Calculated properties

At the r²SCAN level, V₃Cr₂Ga₂ (space group #12) shows a magnetic moment of 0.00 μB per formula unit.

According to r²SCAN, K₃NaNp₂O₆ (space group #12) has a magnetic moment of 0.00 μB per formula unit.

At the r²SCAN level, BaHfWO₆ (space group #65) shows a magnetic moment of 0.00 μB per formula unit.

According to r²SCAN, NiTh₅N₄ (space group #63) has a magnetic moment of 0.00 μB per formula unit.

At the r²SCAN level, LaZn₂As₂ (space group #164) shows a magnetic moment of 0.00 μB per formula unit.

According to GGA-PBEsol, MnFe2PdPt2 (space group P4mm) (remark: not the ground state) has a magnetic moment of 10.69 μB per formula unit.

According to r²SCAN, V₂Si₅C₇ (space group #160) (remark: another spin order may be lower) has a magnetic moment of 1.75 μB per formula unit.

At the GGA-PBE level, VNiSi (space group #216) (remark: another spin order may be lower) shows a magnetic moment of 0.87 μB per formula unit.

At the r²SCAN level, BaNi2N2 (space group I4/mcm) (remark: the magnetic order is undecided) shows a magnetic moment of 1.2 μB per formula unit.

According to GGA-PBEsol, Cu2GaVS4 (space group I-4) (remark: another spin order may be lower) has a magnetic moment of 2.0 μB per formula unit.

According to r²SCAN+D3(BJ), HfZrV₂C₂N₂ (space group #12) (remark: another spin order may be lower) has a magnetic moment of 2.69 μB per formula unit.

According to r²SCAN, half-Heusler MnNiSb has a magnetic moment of 4.05 μB per formula unit.

At the r²SCAN level, Ti₂AgZn₃ (space group #123) shows a magnetic moment of 0.00 μB per formula unit.

At the r²SCAN level, CaMn₄Zn₄Ge₄ (space group #44) shows a magnetic moment of 0.00 μB per formula unit.

According to rVV10, HfReSe₃Te (space group #156) (remark: another spin order may be lower) has a magnetic moment of 0.92 μB per formula unit.

According to r²SCAN+rVV10, Rb₂NaTlTe₄ (space group #187) has a magnetic moment of 0.00 μB per formula unit.

At the r²SCAN+rVV10 level, Ag₃VSe₄ (space group #215) shows a magnetic moment of 0.00 μB per formula unit.

According to r²SCAN+rVV10, dolomite-type CaSn(BO₃)₂ has a magnetic moment of 0.00 μB per formula unit.

According to r²SCAN+rVV10, PtSn₃O₈ (space group #31) has a magnetic moment of 0.00 μB per formula unit.

At the r²SCAN+rVV10 level, Ba₄GeSiS₈ (space group #26) shows a magnetic moment of 0.00 μB per formula unit.

At the r²SCAN level, Fe4CoSiB2 (space group I4/mcm) shows a magnetic moment of 10.13 μB per formula unit.

At the r²SCAN+U level, TlFeCrF6 (space group Imma) (remark: the magnetic order is undecided) shows a magnetic moment of 0.00 μB per formula unit.

At the r²SCAN level, KVN₂ (space group #146) shows a magnetic moment of 0.00 μB per formula unit.

According to PBE+U, Na₂Cr₃SbO₈ (space group #166) has a magnetic moment of 0.00 μB per formula unit.